Simulation summary

r2SCAN gives Sm$_{2}$Pd$_{2}$Pb intermetallic (#127) (remark: 4f levels left out) a D(E$_{F}$) of 0.53 per eV per atom, a bare Sommerfeld coefficient of 6.25 mJ/(mol K²), a density ρ of 10.25 g/cc and a D(E$_{F}$) with spin-orbit interaction of 0.53 per eV per atom.

r2SCAN gives Mo$_{38}$Si$_{31}$W$_{18}$Ni$_{13}$ amorphous alloy (remark: a learned potential made the glass) a total DOS at the Fermi level of 0.55 per eV per atom and a band-structure Sommerfeld coefficient γ$_{band}$ of 1.6 ×10⁻⁴ k_B/K per atom.

r2SCAN gives Ca$_{80}$Al$_{20}$ amorphous alloy (remark: a learned potential made the glass) a total DOS at the Fermi level of 0.93 per eV per atom and a band-structure Sommerfeld coefficient γ$_{band}$ of 2.6 ×10⁻⁴ k_B/K per atom.

r2SCAN predicts that Zr$_{62}$B$_{38}$ amorphous alloy (remark: a learned potential made the glass) has a total DOS at the Fermi level of 0.65 per eV per atom and a band-structure Sommerfeld coefficient γ$_{band}$ of 1.8 ×10⁻⁴ k_B/K per atom.

r2SCAN predicts that B$_{32}$Ti$_{30}$Ta$_{23}$W$_{15}$ amorphous alloy (remark: a learned potential made the glass) has a total DOS at the Fermi level of 0.60 per eV per atom and a band-structure Sommerfeld coefficient γ$_{band}$ of 1.7 ×10⁻⁴ k_B/K per atom.

r2SCAN predicts that HoCr6Ge6 (Amm2) has a D(E$_{F}$) of 0.32 per eV per atom, a bare Sommerfeld coefficient of 9.8 mJ/(mol K²), a density ρ of 7.43 g/cc and a total magnetic moment μ$_{tot}$ excluding 4f electrons of 0.00 μB per formula unit.

r2SCAN gives Zr$_{78}$Ni$_{22}$ amorphous alloy (remark: a learned potential made the glass) a total DOS at the Fermi level of 1 per eV per atom and a band-structure Sommerfeld coefficient γ$_{band}$ of 2.9 ×10⁻⁴ k_B/K per atom.

r2SCAN+rVV10 gives Ho$_{6}$RhBi$_{2}$ intermetallic (#189) a D(E$_{F}$) of 0.47 per eV per atom, a bare Sommerfeld coefficient of 10.08 mJ/(mol K²), a density ρ of 10.32 g/cc, a total magnetic moment μ$_{tot}$ excluding 4f electrons of 3.13 μB per formula unit and a ΔH$_{f}$ (incl. SOC) of -0.747 eV per atom.

r2SCAN gives a-Zr$_{67}$N$_{33}$ (remark: a learned potential made the glass; some cells are partly ordered) a total DOS at the Fermi level of 0.58 per eV per atom and a band-structure Sommerfeld coefficient γ$_{band}$ of 1.7 ×10⁻⁴ k_B/K per atom.

r2SCAN predicts that Zr$_{69}$Ca$_{19}$B$_{7}$P$_{5}$ amorphous alloy (remark: a learned potential made the glass; the alloy has partly unmixed) has a total DOS at the Fermi level of 0.97 per eV per atom and a band-structure Sommerfeld coefficient γ$_{band}$ of 2.8 ×10⁻⁴ k_B/K per atom.

r2SCAN predicts that CsCl-type SmZn has a D(E$_{F}$) of 1.10 per eV per atom, a bare Sommerfeld coefficient of 5.20 mJ/(mol K²), a density ρ of 7.56 g/cc and a total magnetic moment μ$_{tot}$ excluding 4f electrons of 0.21 μB per formula unit.

r2SCAN gives a-Mo$_{51}$Si$_{49}$ (remark: a learned potential made the glass) a total DOS at the Fermi level of 0.54 per eV per atom and a band-structure Sommerfeld coefficient γ$_{band}$ of 1.6 ×10⁻⁴ k_B/K per atom.

r2SCAN gives amorphous Ti32Zr26W24B18 (remark: a learned potential made the glass) a total DOS at the Fermi level of 0.82 per eV per atom and a band-structure Sommerfeld coefficient γ$_{band}$ of 2.3 ×10⁻⁴ k_B/K per atom.

r2SCAN+U gives Ce$_{3}$Th$_{2}$O$_{9}$ (cerium thorium oxide) (#8) a D(E$_{F}$) of 0.73 per eV per atom, a bare Sommerfeld coefficient of 24.1 mJ/(mol K²), a density ρ of 7.87 g/cc and a D(E$_{F}$) with spin-orbit interaction of 0.73 per eV per atom.

r2SCAN gives W$_{70}$Si$_{20}$P$_{10}$ amorphous alloy (remark: a learned potential made the glass) a total DOS at the Fermi level of 0.53 per eV per atom and a band-structure Sommerfeld coefficient γ$_{band}$ of 1.4 ×10⁻⁴ k_B/K per atom.

When MoOCl2 (monoclinic, C2/m) is measured, the density is 3.9 g/cm³. r2SCAN+U+rVV10 predicts that MoOCl2 (Cm) has a D(E$_{F}$) of 0.11 per eV per atom, a bare Sommerfeld coefficient of 1.00 mJ/(mol K²) and a density ρ of 3.82 g/cc.

r2SCAN gives Sm$_{4}$Fe$_{3}$B$_{6}$ (samarium iron boride) (#12) a D(E$_{F}$) of 0.27 per eV per atom, a bare Sommerfeld coefficient of 8.5 mJ/(mol K²), a density ρ of 7.40 g/cc and a total magnetic moment μ$_{tot}$ excluding 4f electrons of 0.00 μB per formula unit.

r2SCAN gives Ni$_{50}$B$_{35}$W$_{15}$ amorphous alloy (remark: a learned potential made the glass) a total DOS at the Fermi level of 0.51 per eV per atom and a band-structure Sommerfeld coefficient γ$_{band}$ of 1.4 ×10⁻⁴ k_B/K per atom.

r2SCAN+U gives Ce$_{3}$Th$_{3}$O$_{11}$ (cerium thorium oxide) (#6) a D(E$_{F}$) of 0.59 per eV per atom, a bare Sommerfeld coefficient of 23.8 mJ/(mol K²), a density ρ of 8.25 g/cc and a D(E$_{F}$) with spin-orbit interaction of 0.59 per eV per atom.

r2SCAN predicts that Mg$_{70}$Cu$_{28.5}$Au$_{1.5}$ amorphous alloy (remark: a learned potential made the glass) has a total DOS at the Fermi level of 0.27 per eV per atom and a band-structure Sommerfeld coefficient γ$_{band}$ of 0.77 ×10⁻⁴ k_B/K per atom.

r2SCAN predicts that Ti$_{47}$Zr$_{27}$Al$_{26}$ amorphous alloy (remark: a learned potential made the glass; some cells are partly ordered) has a total DOS at the Fermi level of 1 per eV per atom and a band-structure Sommerfeld coefficient γ$_{band}$ of 2.9 ×10⁻⁴ k_B/K per atom.

r2SCAN predicts that DyFe2B2 (I4/mmm) has a D(E$_{F}$) of 0.33 per eV per atom, a bare Sommerfeld coefficient of 3.90 mJ/(mol K²), a density ρ of 8.32 g/cc and a total magnetic moment μ$_{tot}$ excluding 4f electrons of 2.98 μB per formula unit.

r2SCAN gives a-Zr$_{50}$Mo$_{38}$N$_{12}$ (remark: a learned potential made the glass; some cells are partly ordered) a total DOS at the Fermi level of 0.79 per eV per atom and a band-structure Sommerfeld coefficient γ$_{band}$ of 2.3 ×10⁻⁴ k_B/K per atom.

r2SCAN predicts that amorphous Cu74Ti26 (remark: a learned potential made the glass; some cells are partly ordered) has a total DOS at the Fermi level of 0.68 per eV per atom and a band-structure Sommerfeld coefficient γ$_{band}$ of 1.9 ×10⁻⁴ k_B/K per atom.